r²SCAN+rVV10 predicts that the thallium lead bromide TlPbBr$_{3}$ (space group R3c) has a thallium 6s occupation number per atom of 2.0, a Tl 6s-band center vs. VBM (occupied states) of -3.72 eV, a thallium 6p occupation number per atom of 0.8, a lead 6s occupation number per atom of 2.0, a Pb 6s-band center vs. VBM (occupied states) of -6.72 eV and a lead 6p occupation number per atom of 1.4. r2SCAN meta-GGA gives BaPtCuGa (space group R3m) a barium 5p occupation number per atom of 6.0, a Ba 5p-band center vs. E$_{F}$ (occupied states) of -14.05 eV, a platinum 5d occupation number per atom of 9.2, a Pt 5d-band center vs. E$_{F}$ (occupied states) of -3.42 eV, a copper 3d occupation number per atom of 9.8 and a Cu 3d-band center vs. E$_{F}$ (occupied states) of -3.06 eV. r2SCAN meta-GGA gives the potassium lanthanum iridium oxide K$_{2}$La$_{2}$IrO$_{7}$ (space group R$\bar{3}$c) an iridium 5d occupation number per atom of 6.0, an Ir 5d-band center vs. VBM (occupied states) of -4.89 eV, an oxygen 2p occupation number per atom of 4.8 and an O 2p-band center vs. VBM (occupied states) of -2.20 eV. r²SCAN+rVV10 predicts that intermetallic Ba$_{2}$RhPt (space group R3m) has a barium 5p occupation number per atom of 6.0, a Ba 5p-band center vs. E$_{F}$ (occupied states) of -13.79 eV, a rhodium 4d occupation number per atom of 8.7, a Rh 4d-band center vs. E$_{F}$ (occupied states) of -1.86 eV, a platinum 5d occupation number per atom of 9.2 and a Pt 5d-band center vs. E$_{F}$ (occupied states) of -3.12 eV. r2SCAN meta-GGA gives intermetallic YPdZnGa$_{2}$ (space group I$\bar{4}$m2) a gallium 4s occupation number per atom of 1.2, a Ga 4s-band center vs. E$_{F}$ (occupied states) of -6.99 eV, a gallium 4p occupation number per atom of 2.6 and a Ga 4p-band center vs. E$_{F}$ (occupied states) of -2.83 eV. r2SCAN meta-GGA gives intermetallic Ta$_{6}$W$_{5}$Fe (space group Immm) a tantalum 5d occupation number per atom of 4.0, a Ta 5d-band center vs. E$_{F}$ (occupied states) of -2.28 eV, a tungsten 5d occupation number per atom of 5.0, a W 5d-band center vs. E$_{F}$ (occupied states) of -2.14 eV, an iron 3d occupation number per atom of 6.8 and a Fe 3d-band center vs. E$_{F}$ (occupied states) of -1.93 eV. r²SCAN+rVV10 gives ordered Cs$_{0.5}$Rb$_{0.5}$PbBi (space group Imm2) a lead 6p occupation number per atom of 2.5, a Pb 6p-band center vs. VBM (occupied states) of -1.75 eV, a bismuth 6s occupation number per atom of 1.8, a Bi 6s-band center vs. VBM (occupied states) of -10.50 eV, a bismuth 6p occupation number per atom of 3.4 and a Bi 6p-band center vs. VBM (occupied states) of -1.97 eV. r2SCAN meta-GGA gives intermetallic CaIn$_{4}$Ga$_{2}$ (space group P4/nbm) a gallium 4p occupation number per atom of 2.5 and a Ga 4p-band center vs. E$_{F}$ (occupied states) of -3.24 eV. r2SCAN meta-GGA predicts that intermetallic MgRh$_{2}$Sn (space group P4/mmm) has a rhodium 4d occupation number per atom of 8.7, a Rh 4d-band center vs. E$_{F}$ (occupied states) of -2.58 eV, a tin 5s occupation number per atom of 1.3, a Sn 5s-band center vs. E$_{F}$ (occupied states) of -8.79 eV, a tin 5p occupation number per atom of 2.8 and a Sn 5p-band center vs. E$_{F}$ (occupied states) of -4.28 eV. r²SCAN+rVV10 predicts that the rubidium manganese telluride RbMnTe$_{2}$ (space group I$\bar{4}$m2) has a rubidium 4p occupation number per atom of 6.0, a Rb 4p-band center vs. E$_{F}$ (occupied states) of -11.23 eV, a manganese 3d occupation number per atom of 5.4, a Mn 3d-band center vs. E$_{F}$ (occupied states) of -3.17 eV, a tellurium 5s occupation number per atom of 1.8 and a Te 5s-band center vs. E$_{F}$ (occupied states) of -10.43 eV. r2SCAN meta-GGA predicts that PuRu$_{2}$SiC (space group Cmcm) has a plutonium 6d occupation number per atom of 2.4, a plutonium 5f occupation number per atom of 5.2, a Pu 5f-band center vs. E$_{F}$ (occupied states) of -1.26 eV, a ruthenium 4d occupation number per atom of 7.2, a Ru 4d-band center vs. E$_{F}$ (occupied states) of -3.01 eV and a silicon 3p occupation number per atom of 2.6. r2SCAN meta-GGA predicts that intermetallic BaSc$_{4}$Al$_{5}$ (space group P4/mmm) has a barium 5p occupation number per atom of 5.9, a Ba 5p-band center vs. E$_{F}$ (occupied states) of -14.06 eV, a scandium 3d occupation number per atom of 2.0, a Sc 3d-band center vs. E$_{F}$ (occupied states) of -1.83 eV, an aluminum 3p occupation number per atom of 2.4 and an Al 3p-band center vs. E$_{F}$ (occupied states) of -2.44 eV. r2SCAN meta-GGA predicts that the barium palladium germanide Ba$_{2}$Pd$_{5}$Ge$_{4}$ (space group Cmce) has a germanium 4p occupation number per atom of 3.0 and a Ge 4p-band center vs. E$_{F}$ (occupied states) of -3.21 eV. r²SCAN+U gives the cadmium chromium plutonium oxide CdCrPuO$_{6}$ (space group P$\bar{3}$1c) a plutonium 5f occupation number per atom of 4.7, a Pu 5f-band center vs. VBM (occupied states) of -2.86 eV, an oxygen 2p occupation number per atom of 4.7 and an O 2p-band center vs. VBM (occupied states) of -3.42 eV. r2SCAN meta-GGA predicts that the barium indium phosphide Ba$_{8}$In$_{2}$P (space group C2/m) has a barium 5p occupation number per atom of 6.0, a Ba 5p-band center vs. E$_{F}$ (occupied states) of -14.64 eV, an indium 5s occupation number per atom of 1.7, an In 5s-band center vs. E$_{F}$ (occupied states) of -4.97 eV, an indium 5p occupation number per atom of 3.3 and an In 5p-band center vs. E$_{F}$ (occupied states) of -0.82 eV. r2SCAN meta-GGA predicts that Ca2Ru2Ge2C (space group C2/m) has a ruthenium 4d occupation number per atom of 7.4, a Ru 4d-band center vs. E$_{F}$ (occupied states) of -2.92 eV, a germanium 4s occupation number per atom of 1.5, a Ge 4s-band center vs. E$_{F}$ (occupied states) of -8.92 eV, a germanium 4p occupation number per atom of 3.2 and a Ge 4p-band center vs. E$_{F}$ (occupied states) of -2.99 eV. r2SCAN meta-GGA predicts that Sc4Pd2InGa (space group R-3m) has a scandium 3d occupation number per atom of 1.8, a Sc 3d-band center vs. E$_{F}$ (occupied states) of -2.01 eV, a palladium 4d occupation number per atom of 9.3, a Pd 4d-band center vs. E$_{F}$ (occupied states) of -3.38 eV, an indium 5s occupation number per atom of 1.3 and an In 5s-band center vs. E$_{F}$ (occupied states) of -6.08 eV. r2SCAN meta-GGA gives cubic Laves phase UIr$_{2}$ a uranium 6d occupation number per atom of 2.8, a U 6d-band center vs. E$_{F}$ (occupied states) of -3.41 eV, a uranium 5f occupation number per atom of 2.9, a U 5f-band center vs. E$_{F}$ (occupied states) of -1.01 eV, an iridium 5d occupation number per atom of 7.8 and an Ir 5d-band center vs. E$_{F}$ (occupied states) of -3.37 eV. r2SCAN meta-GGA gives intermetallic ScPdZn$_{4}$ (space group F$\bar{4}$3m) a scandium 3d occupation number per atom of 2.2, a Sc 3d-band center vs. E$_{F}$ (occupied states) of -2.58 eV, a palladium 4d occupation number per atom of 9.5, a Pd 4d-band center vs. E$_{F}$ (occupied states) of -3.61 eV, a zinc 3d occupation number per atom of 10 and a Zn 3d-band center vs. E$_{F}$ (occupied states) of -8.26 eV. r2SCAN meta-GGA predicts that intermetallic Tb$_{4}$RhCd (space group F$\bar{4}$3m) has a terbium 5d occupation number per atom of 2.2, a Tb 5d-band center vs. E$_{F}$ (occupied states) of -1.51 eV, a rhodium 4d occupation number per atom of 8.4, a Rh 4d-band center vs. E$_{F}$ (occupied states) of -2.75 eV, a cadmium 4d occupation number per atom of 9.9 and a Cd 4d-band center vs. E$_{F}$ (occupied states) of -8.83 eV. r2SCAN meta-GGA predicts that Rb$_{4}$B$_{9}$S$_{9}$ (space group P$\bar{1}$) has a rubidium 4p occupation number per atom of 6.0, a Rb 4p-band center vs. VBM (occupied states) of -10.26 eV, a boron 2p occupation number per atom of 2.4, a sulfur 3p occupation number per atom of 4.5 and a S 3p-band center vs. VBM (occupied states) of -2.23 eV. r²SCAN+rVV10 gives C$_{14}$H$_{12}$Cl$_{4}$Sn (space group C2/c) a tin 5s occupation number per atom of 1.2, a Sn 5s-band center vs. VBM (occupied states) of -7.26 eV, a tin 5p occupation number per atom of 1.6, a carbon 2p occupation number per atom of 3.1, a hydrogen 1s occupation number per atom of 0.7 and a H 1s-band center vs. VBM (occupied states) of -5.48 eV. r2SCAN meta-GGA predicts that FePd12Al3 (space group P4/mmm) has an iron 3d occupation number per atom of 6.3, a Fe 3d-band center vs. E$_{F}$ (occupied states) of -4.00 eV, a palladium 4d occupation number per atom of 9.3, a Pd 4d-band center vs. E$_{F}$ (occupied states) of -2.87 eV, an aluminum 3p occupation number per atom of 1.9 and an Al 3p-band center vs. E$_{F}$ (occupied states) of -3.91 eV. r2SCAN meta-GGA gives the sodium aluminum molybdenum oxide NaAlMo$_{2}$O$_{8}$ (space group P$\bar{3}$m1) an aluminum 3p occupation number per atom of 0.6, an Al 3p-band center vs. VBM (occupied states) of -4.45 eV, a molybdenum 4d occupation number per atom of 3.4, a Mo 4d-band center vs. VBM (occupied states) of -3.78 eV, an oxygen 2p occupation number per atom of 4.8 and an O 2p-band center vs. VBM (occupied states) of -2.12 eV. r²SCAN+U predicts that K$_{6}$NiSi$_{2}$O$_{8}$ (space group P$\bar{1}$) has an oxygen 2p occupation number per atom of 5.2 and an O 2p-band center vs. VBM (occupied states) of -2.49 eV. r2SCAN meta-GGA predicts that the calcium silver iridium oxide Ca$_{2}$AgIrO$_{6}$ (space group P1) has a silver 4d occupation number per atom of 9.4, an Ag 4d-band center vs. VBM (occupied states) of -3.23 eV, an iridium 5d occupation number per atom of 6.0, an Ir 5d-band center vs. VBM (occupied states) of -5.17 eV, an oxygen 2p occupation number per atom of 5.0 and an O 2p-band center vs. VBM (occupied states) of -3.04 eV. r2SCAN meta-GGA gives the lithium tin sulfide Li$_{2}$SnS$_{3}$ (space group C2/c) a tin 5s occupation number per atom of 1.1, a Sn 5s-band center vs. VBM (occupied states) of -7.58 eV, a tin 5p occupation number per atom of 2.0, a sulfur 3p occupation number per atom of 4.9 and a S 3p-band center vs. VBM (occupied states) of -1.77 eV. r²SCAN+rVV10 predicts that the cesium silver bismuth oxide CsAgBi$_{2}$O$_{4}$ (space group C2/m) has a bismuth 6p occupation number per atom of 1.5, a Bi 6p-band center vs. VBM (occupied states) of -3.35 eV, an oxygen 2p occupation number per atom of 5.0 and an O 2p-band center vs. VBM (occupied states) of -2.45 eV. r2SCAN meta-GGA predicts that Ba2Pt4AgGa3 (space group P-4m2) has a barium 5p occupation number per atom of 5.9, a Ba 5p-band center vs. E$_{F}$ (occupied states) of -13.29 eV, a platinum 5d occupation number per atom of 9.2, a Pt 5d-band center vs. E$_{F}$ (occupied states) of -3.12 eV, a silver 4d occupation number per atom of 9.8 and an Ag 4d-band center vs. E$_{F}$ (occupied states) of -4.76 eV. r2SCAN meta-GGA gives the strontium copper sulfide SrCu$_{2}$S$_{2}$ (space group Pnma) a copper 3d occupation number per atom of 9.8, a Cu 3d-band center vs. VBM (occupied states) of -2.44 eV, a sulfur 3p occupation number per atom of 5.2 and a S 3p-band center vs. VBM (occupied states) of -4.17 eV. r2SCAN meta-GGA predicts that the barium titanium niobium oxide Ba$_{3}$Ti$_{4}$Nb$_{4}$O$_{21}$ (space group C2/c) has a barium 5p occupation number per atom of 5.9, a Ba 5p-band center vs. VBM (occupied states) of -10.34 eV, a titanium 3d occupation number per atom of 1.9, a Ti 3d-band center vs. VBM (occupied states) of -3.12 eV, a niobium 4d occupation number per atom of 2.5 and a Nb 4d-band center vs. VBM (occupied states) of -3.66 eV. r2SCAN meta-GGA gives Rb2PbO3 (space group Cmc21) an oxygen 2p occupation number per atom of 5.0 and an O 2p-band center vs. VBM (occupied states) of -1.03 eV.